## CuBeGaSe3 (Cm), Cu_Ga defect, growth conditions most conducive to defect formation
r2SCAN with HSE06 band edges results
remark: further charges may be stable
defect formation energy at mid-gap: -0.36 eV

## Sr2Fe2Si2C (C2/m)
r2SCAN+DMFT at 600 K with a fixed double counting results
DMFT magnetic-ion character of the band-edge states (lesser of the two edge values, 0 if there is no gap or a broad band defines it): 0.00 %
DMFT average long-lived local moment per Fe atom: 0.15 μB